{"compound": "ZrHfO₄", "space_group": "P4̄m2", "method": "PBE", "unit cell volume (6 atoms) [Å³]": 68.29}
{"compound": "Mn3WO6", "space_group": "R-3", "method": "r2SCAN+rVV10", "remark": "not the ground state", "cell volume (hexagonal axes) [Å³]": 699.9, "number of atoms in the cell": 60}
{"compound": "Y₂Zr₃O₉", "space_group": "P1̄", "method": "r²SCAN", "cell volume V [Å³]": 347.5, "number of atoms in the cell": 28}
{"compound": "BaSrNb2O6", "space_group": "Fm-3m", "method": "PBE", "unit cell volume (40 atoms) [Å³]": 547.4}
{"compound": "Cs₂MnSe₂", "space_group": "Ibam", "method": "r2SCAN+rVV10", "unit cell volume [Å³]": 3457, "number of atoms in the cell": 80, "volume per atom [Å³]": 43.21}
{"compound": "Ti₃B₄Sb", "space_group": "P6̄m2", "method": "r²SCAN", "conventional cell volume (Z = 1) [Å³]": 88.96, "volume per atom [Å³]": 11.12}
{"compound": "CdHgTe2", "space_group": "P-4m2", "method": "PBEsol", "cell volume V [Å³]": 136.8, "number of atoms in the cell": 4, "volume per atom [Å³]": 34.20}
{"compound": "RbRhTe₂", "space_group": "R3̄m", "method": "r2SCAN+rVV10", "cell volume V (hexagonal axes, Z = 3) [Å³]": 347.0}
{"compound": "InB₃As₄", "space_group": "P4̄m2", "method": "PBEsol", "unit cell volume [Å³]": 132.2, "number of formula units Z": 1, "volume per atom [Å³]": 16.52}
{"compound": "lanthanum zirconium oxide pyrochlore", "method": "MS0", "unit cell volume [Å³]": 1262, "number of formula units Z": 8}
{"compound": "La2RhAuCd4", "space_group": "Amm2", "method": "r²SCAN", "unit cell volume [Å³]": 378.1, "number of atoms in the cell": 16}
{"compound": "barium manganese tetrafluoride", "space_group": "Cmc2₁", "method": "r2SCAN+D3", "conventional cell volume (Z = 4) [Å³]": 376.1}
{"compound": "LuIn₂AuO₆", "space_group": "P1̄", "method": "r2SCAN0+SOC", "cell volume V [Å³]": 124.4, "number of atoms in the cell": 10}
{"compound": "Be15HgGe16P32", "space_group": "P-4", "method": "HSE06", "unit-cell volume (Z = 1) [Å³]": 1132}
{"compound": "Zr3C2N", "space_group": "C2/m", "method": "SevenNet-l3i5 (machine-learned potential)", "unit cell volume [Å³]": 155.1, "number of formula units Z": 2}
{"compound": "Co2Al2Si", "space_group": "P-3m1", "method": "PBEsol", "unit-cell volume [Å³]": 63.22, "number of formula units Z": 1, "volume per atom [Å³]": 12.64}
{"compound": "MgZnSn₂O₆", "space_group": "R3", "method": "MACE-MPA-0 (machine-learned potential)", "unit cell volume (hexagonal axes) [Å³]": 348.3, "number of atoms in the cell": 30, "volume per atom [Å³]": 11.61}
{"compound": "yttrium zirconate", "space_group": "P1̄", "method": "r²SCAN", "volume of the unit cell (22 atoms) [Å³]": 286.0, "volume per atom [Å³]": 13.00}
{"compound": "Ac₂MgSiN₄", "space_group": "P2₁/m", "method": "r2SCAN+rVV10", "cell volume (16 atoms) [Å³]": 236.5}
{"compound": "Ti₂MoFe", "space_group": "P2/m", "method": "PBE", "unit cell volume [Å³]": 58.23, "number of formula units Z": 1, "volume per atom [Å³]": 14.56}
{"compound": "strontium titanium trioxide", "space_group": "P4mm", "method": "MACE-MPA-0 (machine-learned potential)", "cell volume V [Å³]": 61.73, "number of formula units Z": 1}
{"compound": "La2Sc2Ge2N", "space_group": "I4/mmm", "method": "LDA", "unit cell volume [Å³]": 293.2, "number of atoms in the cell": 14, "volume per atom [Å³]": 20.94}
{"compound": "plutonium(VI) oxide", "space_group": "C2/c", "method": "r²SCAN", "unit cell volume [Å³]": 268.0, "number of atoms in the cell": 16}
{"compound": "Mg₆Se₄TeS", "space_group": "Cm", "method": "PET-OMat-S (machine-learned potential)", "unit cell volume (24 atoms) [Å³]": 658.0}
{"compound": "AgAl₃", "space_group": "P2/c", "method": "PET-OMAD-S (machine-learned potential)", "cell volume [Å³]": 130.3, "number of atoms in the cell": 8, "volume per atom [Å³]": 16.28}
{"compound": "Ge2Te5", "space_group": "C2/m", "method": "r²SCAN", "unit cell volume (Z = 2) [Å³]": 466.0, "volume per atom [Å³]": 33.29}
{"compound": "dipalladium silicide", "space_group": "P4/nmm", "method": "r²SCAN", "cell volume V (Z = 2) [Å³]": 87.86}
{"compound": "YTi4N4", "space_group": "I4/m", "method": "r²SCAN", "unit-cell volume [Å³]": 208.3, "number of atoms in the cell": 18}
{"compound": "SrLaCuSTe2", "space_group": "Cmcm", "method": "PBEsol", "cell volume V [Å³]": 649.0, "number of formula units Z": 4}
{"compound": "GeSiC₂", "space_group": "P4̄m2", "method": "vdW-DF-cx", "cell volume [Å³]": 45.29, "number of formula units Z": 1}
{"compound": "Mn2HfAl", "space_group": "Fm-3m", "method": "r²SCAN", "conventional cell volume (16 atoms) [Å³]": 248.3}
{"compound": "Y₂SnC", "space_group": "P6₃/mmc", "method": "HSE06", "conventional cell volume (Z = 2) [Å³]": 178.9, "volume per atom [Å³]": 22.36}